Simulation summary

Zr2PtGa2 (C2/m) was studied in DFT (r2SCAN), where its ΔE_hull equals 62 meV/atom, its cohesive energy (E_coh) equals 5.42 eV/atom, its electronic density of states at the Fermi level N(EF) equals 0.77 per eV per atom, its band value of the electronic specific heat coefficient equals 9.05 mJ/(mol K²), its density ρ equals 9.37 g/cm3 and its formation energy per atom including spin-orbit coupling equals -0.875 eV/atom.